* tetragonal AlInCu2Te4 (space group I-4, tetragonal): hybrid DFT (HSE06) theoretical bandgap 1.50 eV
* Na3AsS4 (space group I-42m): PET-OMAD-S (machine-learned potential) (remark: doubtful: it relaxed to a cell whose proportions differ from the given one's by over 8%) minimum optical phonon frequency ω_min at the Γ point (imaginary modes negative) 59.72 cm-1
* Rh9Ir2Pd (space group P4/mmm): DFT (r2SCAN) unscreened plasma frequency 7.08 eV, root mean square (RMS) electron velocity on the Fermi surface 4.76 ×10⁵ m/s, product of electrical resistivity ρ and carrier mean free path λ 5.03 ×10⁻¹⁶ Ω m², plasma frequency along the direction where it is lowest 5.93 eV, plasma frequency along the direction where it is highest 7.59 eV, ρλ along the most favorable axis 4.46 ×10⁻¹⁶ Ω m²
* CmTa2O7 (space group C2/m): DFT (r2SCAN) unscreened plasma frequency 0.88 eV, root mean square (RMS) electron velocity on the Fermi surface 1.38 ×10⁵ m/s, product of electrical resistivity ρ and carrier mean free path λ 96.4 ×10⁻¹⁶ Ω m², plasma frequency along the direction where it is lowest 0.44 eV, plasma frequency along the direction where it is highest 1.24 eV, ρλ along the most favorable axis 54.5 ×10⁻¹⁶ Ω m²
* hexagonal Bi2FeZr3Sc3 (space group P-62m, hexagonal): DFT (r2SCAN) formation energy from the elements -0.34 eV/atom
* SrWO4(001) (I41/a)/NiSi3P4(100) (I-42m): r²SCAN+rVV10 work of separation per unit area 0.35 J m-2, shortest distance across the interface 2.99 Å, potential step due to the interface dipole 0.35 eV
* monoclinic Mo2KO2Cl7 (space group C2/c, monoclinic): r²SCAN+U+rVV10 density ρ 2.84 g/cm3
* monoclinic Mg2Ba3Sb4 (space group C2/m, monoclinic), (001)-oriented surface, Ba termination above Sb: r²SCAN+rVV10 surface relaxation Δz of the outer Ba atoms (relative to the slab center, outward positive) -0.30 Å
* GaCrIrO6 (space group P42nm): r²SCAN+U theoretical bandgap 0.26 eV
* Sr6Pd2Au (space group P-31m): DFT (r2SCAN) nearest-neighbour bond length d(Sr–Pd) 3.04 Å, nearest-neighbour bond length d(Sr–Au) 3.16 Å
* cubic PtBaSi (space group P213, cubic): Meep, on r²SCAN 365 nm extinction ratio as a wire-grid polarizer 21.1 dB, wire-grid transmittance T at λ = 365 nm 64 %
* WC-type ruthenium monoboride, +3.6% biaxial strain in (11-20), no Poisson relaxation: hybrid DFT (HSE06) minimum optical phonon frequency ω_min at the Γ point (imaginary modes negative) 447.5 cm-1
* hexagonal SnAu2La (space group P63/mmc, hexagonal): DFT (r2SCAN) N(EF) 0.51 per eV per atom
* orthorhombic WLa2N4 (space group Fddd, orthorhombic), (010)-oriented surface, d_slab = 13.3 Å: hybrid DFT (HSE06) surface EA 2.65 eV
* monoclinic PdHg2Rb2Cl8 (space group C2/m, monoclinic), p-type conduction: r²SCAN + SOC (remark: The holes are so heavy that they may hop rather than move in bands, which the calculation assumes) Seebeck coefficient α for a doping density of 1e+18/cm³ at 600 K 740 μV K⁻¹, Seebeck coefficient α for a doping density of 1e+19/cm³ at 600 K 542 μV K⁻¹, Seebeck coefficient α for a doping density of 1e+20/cm³ at 600 K 342 μV K⁻¹, Seebeck coefficient α for a doping density of 1e+21/cm³ at 600 K 134 μV K⁻¹
* trigonal Os2RbCs3O8 (space group P-3m1, trigonal): r²SCAN shifted to the HSE06 gap theoretical absorption onset energy minus bandgap 0.04 eV, E_onset (direct absorption, α = 10/μm) 3.42 eV, 589 nm absorption coefficient due to k-conserving transitions 0.00 per μm, ideal solar cell efficiency for a 0.5 μm thick absorber with direct absorption only 7.5 %
* orthorhombic RuScAu2O6 (space group Pmma, orthorhombic): DFT (r2SCAN) (remark: the magnetic order is undecided) maximum local magnetic moment 0.64 μB, magnetisation μ0M 0.09 T, absolute value of the spin polarization at EF 91 %, energy of the lowest non-ferromagnetic order relative to the ferromagnetic state 0.0 meV per magnetic atom
* Cs3Cd(NO3)I4 (space group Pnma): r²SCAN+rVV10 5p-projected electron count per Cs site in the occupied bands 6.0, mean energy of the filled cesium 5p states measured from the valence band edge -6.82 eV, 4d-projected electron count per Cd site in the occupied bands 10, mean energy of the filled cadmium 4d states measured from the valence band edge -7.51 eV, 2p-projected electron count per N site in the occupied bands 1.8, mean energy of the filled nitrogen 2p states measured from the valence band edge -8.11 eV
* tetragonal AlGa4Cu3Ca2 (space group P-4m2, tetragonal): DFT (r2SCAN) unscreened plasma frequency 5.87 eV, root mean square (RMS) electron velocity on the Fermi surface 7.91 ×10⁵ m/s, product of electrical resistivity ρ and carrier mean free path λ 11.5 ×10⁻¹⁶ Ω m², plasma frequency along the direction where it is lowest 4.91 eV, plasma frequency along the direction where it is highest 6.30 eV, ρλ along the most favorable axis 9.81 ×10⁻¹⁶ Ω m²
* orthorhombic MnCeBa2S5 (space group Cmc21, orthorhombic): r²SCAN+rVV10 effective hole mass along the crystallographic c axis 1.5 m0, hole eff. mass (a direction) 4.1 m0
* TiPdAl (space group P-62m): MACE-MPA-0 (machine-learned potential) cell volume per atom 15.8 A^3/atom
* monoclinic GaPSe4 (space group P21/c, monoclinic): r²SCAN+rVV10 shear modulus μ 7.9 GPa, Young's modulus E 20.6 GPa, ν 0.30, density ρ 4.36 g/cm3, bulk modulus (K) 16.0 GPa, universal anisotropy 11
* Si0.5625Ge0.34375Sn0.09375/Ge on Si0.0625Ge0.9375(110): HSE06 + SOC conduction band offset (Ge relative to Si0.5625Ge0.34375Sn0.09375) 0.159 eV, valence band offset (Si0.5625Ge0.34375Sn0.09375 relative to Ge) -0.328 eV, theoretical band gap Eg of Si0.5625Ge0.34375Sn0.09375 0.867 eV, theoretical band gap Eg of Ge 0.698 eV
* hexagonal Al3NiZr3Si2 (space group P-62m, hexagonal): DFT (r2SCAN) nearest-neighbour bond length d(Ni–Al) 2.49 Å, nearest-neighbour bond length d(Al–Si) 2.60 Å, nearest-neighbour bond length d(Zr–Ni) 2.65 Å
* orthorhombic Cu6HfSc (space group Pmm2, orthorhombic): DFT (r2SCAN) stiffness matrix element C44 48.2 GPa, stiffness matrix element C55 25.5 GPa, stiffness matrix element C66 39.6 GPa
* orthorhombic lanthanum cuprate, (110)-oriented surface, La termination above O, from the bulk band edges: DFT (r2SCAN) valence band maximum below the vacuum level 3.05 eV
* hexagonal BiPdLa (space group P63mc, hexagonal): r²SCAN+rVV10 N(EF) 0.074 per eV per atom
* hexagonal Pd3Mg2Ba (space group P6/mmm, hexagonal): DFT (r2SCAN) N(EF) 0.33 per eV per atom
* CaB2O4 (space group Pbcn), (101) surface, ending in half a plane of O over BO, O, BO, 2 Ca, BO, O, BO and 2 O: DFT (r2SCAN) specific surface energy 0.66 J m-2
* rhombohedral hafnium disulphide (space group R-3m, rhombohedral): r²SCAN + SOC (remark: The undoped crystal's own electrons and holes change the coefficient by 10 μV/K or more up to 10¹⁸ per cm³ at 900 K, and the second set's often at heavier doping and lower temperature too. Those values hang on the gap, and on giving electrons and holes the same relaxation time. r2SCAN usually makes a gap too narrow. HSE06 gives these bands a gap of 1.75 eV) ni at 600 K 9.5e+14 per cm³, ni at 900 K 1e+17 per cm³
* tetragonal CdCaGe (space group P4/nmm, tetragonal): PET-OMat-S (machine-learned potential) cell volume per atom 24.4 A^3/atom
* CoSn2(101) (I4/mcm)/Cu2HgSiSe4(010) (Pmn21): r²SCAN+rVV10 shortest distance across the interface 2.37 Å, potential step due to the interface dipole -0.07 eV